DFT results

Compound & Space group & Theory & Result \\
\hline
Sr₂CoTaO₆ & Fm3̄m, No. 225 & DFT-r2SCAN & unit cell volume (40 atoms) 468.4 Å³; volume per atom 11.71 Å³ \\
Y$_5$Mo$_2$S$_{12}$ & C2/m & DFT-PBEsol & unit cell volume 835.9 Å³; number of formula units Z 2 \\